r²SCAN+rVV10 predicts that the Ru(0001)/MgGa2O4(001) interface (remark: this method failed a lab check: a work of adhesion's change between two substrates) has an ideal work of separation of 1.31 J/m^2, a work of adhesion (capped at twice the metal surface energy) of 1.31 J/m^2 and a contact angle (CA) of 127 °.
r²SCAN predicts that the (010) surface of SrBiO2Br (P21/m) (4.2 Å film) has a calculated energy band gap of 3.54 eV.
r²SCAN+rVV10 predicts that La3SbTe2 (Immm) has a resistivity–mean free path product along the worst axis of 19.7 ×10⁻¹⁶ Ω m².
r²SCAN with HSE06 band edges predicts that an O vacancy in yttrium gallium garnet (Y3Ga5O12) (remark: further charges may be stable) has an emission FWHM at 300 K for hole capture in charge state +1 of 0.70 eV.
r²SCAN gives lithium cerium mercury selenide (Li2CeHgSe4) (No. 10) a nearest-neighbour Li–Se distance of 2.67 Å, a nearest-neighbour Hg–Se distance of 2.80 Å and a nearest-neighbour Ce–Se distance of 2.86 Å.
r²SCAN gives scandium rhodium germanide (Sc4Rh3Ge) (No. 47) a color coordinate L* of 71, a redness (a*) of 7, a CIELAB b* (+ yellow, − blue) of 10 and a chroma C* of 12.
r²SCAN gives ScZr2Sb2 (P4/mbm) a ħω_p (intraband, unscreened) of 1.81 eV, a smallest principal value of unscreened ħω_p of 1.35 eV, an energy of the lowest plasmon mode of 16.69 eV, a solar absorptance of an opaque sample of 48 %, a visible light transmittance of a 10 nm film of 28 % and a width of the hyperbolic region of 0.00 eV.
r²SCAN+rVV10 gives rubidium terbium sulfide (RbTbS2) (No. 166) a C11 of 95.6 GPa, a C12 of 25.8 GPa, a C13 of 28.1 GPa, a C33 of 85.6 GPa, a C44 of 30.5 GPa and a C14 of 11.6 GPa.
r²SCAN+rVV10 gives Rb2HgU3S8 (Cm) a total spin moment M_spin with spin–orbit coupling (SOC) of 3.68 μB per formula unit.
r²SCAN+rVV10 gives NaCaSnON (No. 160) a rigidity modulus of 35 GPa and a Young's modulus of elasticity of 88 GPa.
vdW-DF3-opt2 predicts that C6F8O4 (No. 2) (1.5 GPa) has a volume of 10.8 Å3/atom.
r²SCAN shifted to the HSE06 gap + SOC gives AgBi(CO3)2 (No. 15) a RI (long-wavelength limit) of 1.91, an optical dielectric constant of 3.63, a real refractive index (589 nm) of 1.95, a long-wavelength birefringence of 0.173, a birefringence at 589 nm of 0.195 and an Abbe coefficient of 26.